Computed values

chalcopyrite CuInS2; r2SCAN shifted to the HSE06 gap; long-wavelength index of refraction: 2.74; ε∞: 7.49; index of refraction at 589 nm: 2.85; birefringence Δn at long wavelengths: 0.049; 589 nm birefringence: 0.067; threshold energy for direct absorption of 1 per micrometer: 1.21 eV; vs experimental value: refractive index = 2.6 (chalcopyrite), electronic permittivity = 6.3 (chalcopyrite, from refractive index squared), size of the birefringence = 0.0082 (ne < no)
Rb4IrO4 (space group I4/m); r2SCAN+rVV10 (remark: not the ground state); largest local spin magnetic moment μ_spin: 1.368 μB
Remeika phase Nd3Co4Sn13 (space group Pm-3n); r²SCAN; elastic stiffness C11: 158 GPa; elastic stiffness C12: 53.0 GPa; elastic stiffness C44: 45.8 GPa
La3Pd4Si2 (space group C2/m); r²SCAN; average Bader charge of La: 1.51 e; average Bader charge of Pd: -1.06 e; average Bader charge of Si: -0.15 e
Zn3O2(CO3) (space group C2); r2SCAN+rVV10; density ρ: 4.16 g/cm3; energy above the convex hull of competing phases: 204 meV atom⁻¹; cohesive energy: 4.44 eV/atom
1L-CaFI/1L-ZrS2; r2SCAN+rVV10; areal binding energy: 11.3 meV Å⁻²; d_int: 3.56 Å; interface dipole Δ: -0.119 eV
Al8SbAs7 (space group F-43m); r²SCAN; shear elastic modulus: 43 GPa; modulus of elasticity: 107 GPa
Li4(OH)3Cl (space group P2_1/m); r²SCAN; atomic volume: 11 Å³/atom
La2Au4Al3Si (space group P-4m2); r²SCAN; absorption cross section per particle volume (C_abs/V) for a small sphere immersed in water, 400 to 700 nm: 19 μm²/μm³; absorption cross section per particle volume (C_abs/V) for a small sphere immersed in water, 700 to 1350 nm: 7.0 μm²/μm³
Y2ZnO4 (space group C2/m); r²SCAN; mean energy of the longitudinal polar phonons: 59 meV
tetradymite-type Sb2Te2Se, point defect Te_i, optimal growth conditions for forming the defect; r2SCAN+rVV10 with HSE06 band edges; E_f(q = -2, EF = E_VBM): 3.05 eV
Rb3LiPu2O9 (space group P-3m1); r²SCAN; E_form: -2.3 eV/atom
Te4Bi3AsSe2 (space group Cm); r2SCAN+D4+SOC; atomic volume: 32 Å³/atom
RbKTiO3 (space group P2_1/m); r²SCAN; E_form: -2.6 eV/atom
MgPt6Al (space group P4/mmm); r²SCAN; number of 5d electrons per platinum atom in filled states: 9.0; barycentre of the filled part of the Pt 5d band referenced to the Fermi energy: -3.46 eV; number of 3p electrons per aluminum atom in filled states: 2.1; barycentre of the filled part of the Al 3p band referenced to the Fermi energy: -5.04 eV
ordered Hf0.5Ti0.5O2 (space group I-4m2), electrons; HSE06 with spin–orbit coupling; S (300 K, doping 1e+18 cm⁻³): -551 μV K⁻¹; S (300 K, doping 1e+19 cm⁻³): -355 μV K⁻¹; S (300 K, doping 1e+20 cm⁻³): -172 μV K⁻¹; S (300 K, doping 1e+21 cm⁻³): -36 μV K⁻¹
HSF (space group P2_12_12_1); HSE06+BSE; ground-state direct-exciton binding energy: 1.086 eV; excitation energy of the lowest-lying bright excitonic state: 2.626 eV; index of refraction at 589 nm (excitons included): 2.301
Rh4IrIn5 (space group P4/mmm); r²SCAN; shear elastic modulus: 68.0 GPa; modulus of elasticity: 181 GPa; Poisson's ratio ν: 0.33; density ρ: 11.9 g/cm3; bulk modulus of elasticity: 177 GPa; universal anisotropy index A^U: 0.98
Bi (01-12)/1L-InSe contact; r2SCAN+rVV10; work of separation without relaxation: 0.284 J m-2; interlayer spacing at the contact: 3.56 Å; work function Φ of the contact: 4.11 eV; vacuum level shift on adding the 2D layer: 0.138 eV
BiMnWO6 (space group Cc); r2SCAN+U; density of states effective mass for electrons: 2.2 m_0; effective DOS Nc (T = 300 K): 8.2e+19 cm⁻³; energy offset of the next same-spin conduction band: 0.14 eV; energy of the opposite-spin conduction band minimum above the CBM: 0.64 eV; hole effective mass: 6.2 m_0; density of states effective mass of holes: 6.9 m_0
LuO(IO3) (space group Pca2_1); r2SCAN+rVV10; E_form: -1.9 eV/atom
Fr2RbYbCl6 (space group Fm-3m); r2SCAN+rVV10; density of states effective mass for electrons: 8.0 m_0; effective DOS Nc (T = 300 K): 5.6e+20 cm⁻³; energy offset of the next same-spin conduction band: 4.49 eV; energy of the opposite-spin conduction band minimum above the CBM: 4.56 eV; hole effective mass: 7.8 m_0; density of states effective mass of holes: 5.2 m_0
Mg2SiO4 (space group P-3m1), point defect Al_Si; r2SCAN with HSE06 band edges (remark: further charges may be stable); unpaired electron count at charge 0: 1; unpaired electron count at charge -1: 0.00
NiPd3Cu2 (space group Cmmm), double counting: fixed, bands: r2scan, kelvin: 600; r2SCAN+DMFT at 600 K with a fixed double counting, paramagnetic; band gap of the paramagnetic state from DMFT: 0.0 eV; maximum single-axis long-lived local moment of the paramagnetic phase from DMFT: 0.70 μB; max. local √⟨m_z²⟩ (DMFT): 1.05 μB
HfZr2Fe3 (space group P4/mmm); r²SCAN; plasma frequency ωp: 3.61 eV; Fermi velocity vF (rms): 4.55 ×10⁵ m/s; product of resistivity and mean free path: 18.4 ×10⁻¹⁶ Ω m²; lowest free-carrier plasma energy: 2.81 eV; max. plasma freq.: 3.95 eV; electrical resistivity times electron mean free path (ρ·λ) for transport along the best axis: 15.4 ×10⁻¹⁶ Ω m²
UFe3B2 (space group P6/mmm); r²SCAN; ρ × λ (worst axis): 17.1 ×10⁻¹⁶ Ω m²; current spin polarisation P: 29 %
Cs2SrBr3Cl (space group Immm); r2SCAN+rVV10; magnitude of the Sr quadrupole coupling constant: 12.9 MHz; highest ν_NQR(Sr): 2.11 MHz; electric field gradient (EFG) Vzz at chlorine nuclei: -1.35 ×10²¹ V/m²; electric field gradient asymmetry η at the chlorine nucleus: 0.68; magnitude of the Cl quadrupole coupling constant: 2.66 MHz; highest ν_NQR(Cl): 1.43 MHz
MgMnV2O6 (space group Cm); r2SCAN+U; TN: 31 K; mean-field ordering temperature: 177 K; TCW: -29 K
SnGeSi8 (space group Imm2); mBJ; hole effective mass (harmonic mean over directions): 0.242 m_0
YInSe2(11-20) surface (space group R3m), 6.1 Å thick; r²SCAN; surface ionization potential: 4.5 eV
Ni2RhInB (space group P4/mmm); r²SCAN; number of 3d electrons per nickel atom in filled states: 8.9; barycentre of the filled part of the Ni 3d band referenced to the Fermi energy: -2.15 eV; number of 4d electrons per rhodium atom in filled states: 8.3; barycentre of the filled part of the Rh 4d band referenced to the Fermi energy: -3.36 eV; number of 5s electrons per indium atom in filled states: 1.1; barycentre of the filled part of the In 5s band referenced to the Fermi energy: -6.85 eV
BaZrTeO6 (space group P-31c); a fit to the RPA's screening (on r2SCAN's bands); reciprocal screening length: 1.35 Å⁻¹